Computed values

crystal; symmetry; theory; entropy of lattice vibrations at 50 K [J/(mol K)]; entropy of lattice vibrations at 100 K [J/(mol K)]; entropy of lattice vibrations at 200 K [J/(mol K)]; entropy of lattice vibrations at 298 K [J/(mol K)]; entropy of lattice vibrations at 600 K [J/(mol K)]; entropy of lattice vibrations at 1000 K [J/(mol K)]
Sr₃AlP₃; #64; r2SCAN+rVV10; 23.8; 76.3; 164.5; 226.1; 342.3; 430.5
Cu₃MnSe₄; #121; r2SCAN; 52.0; 126.4; 237.6; 312.0; 448.0; 548.8
MnIn₂Cr₂S₆; #12; r2SCAN; 29; 103; 242; 340; 524; 662
CrTiF₆; #2; r2SCAN+U; 8.8; 40.0; 110.4; 169.6; 293.6; 392.0
Y₂RuO₆; #14; r2SCAN; 12.6; 45.9; 117.9; 180.0; 315.9; 425.7
SrAgNiF6; P21/c; r2SCAN+U; 26.1; 77.4; 176.4; 251.1; 397.8; 510.3
Ag2S2O7; P-1; r2SCAN; 47; 109; 201; 270; 420; 548
Heusler Ni2TiGa; Fm-3m; r2SCAN; 11.2; 40.8; 92.8; 128.8; 196.0; 246.4